* SrMnZnP (space group P4/nmm): r²SCAN+rVV10 unit cell volume 174.3 Å³, number of atoms in the cell 8, volume per atom 21.79 Å³
* Ca16Pd3SnO24 (space group P-1): r2SCAN unit cell volume (Z = 1) 564.1 Å³
* ZnV3O4 (space group Pm-3m): HSE06 volume of the unit cell 79.44 Å³, number of formula units Z 1
* ZnSeO3 (space group Pbca): HSE06 conventional cell volume (Z = 8) 552.4 Å³
* Ti5Cr (space group Cmmm): r2SCAN conventional cell volume (Z = 2) 204.2 Å³
* AgGaS2 (space group P-4m2): HSE06 conventional cell volume (Z = 1) 86.77 Å³
* Ca2TcO4 (space group I4/mmm): PBEsol unit cell volume (14 atoms) 173.5 Å³, volume per atom 12.39 Å³
* InAsSSe2 (space group P3m1): rev-vdW-DF2 unit cell volume (Z = 1) 117.5 Å³
* Zr2WN3 (space group P-3m1): PBEsol volume of the conventional unit cell 66.53 Å³, number of formula units Z 1, volume per atom 11.09 Å³
* V4In2CO (space group P-3m1): HISS volume of the unit cell 106.1 Å³, number of atoms in the cell 8
* Al5PAs3Sb (space group Cm): PET-OMAD-S (machine-learned potential) conventional cell volume (20 atoms) 469.1 Å³
* AgNbO4 (space group P1): r2SCAN volume of the conventional unit cell 307.2 Å³, number of formula units Z 4, volume per atom 12.80 Å³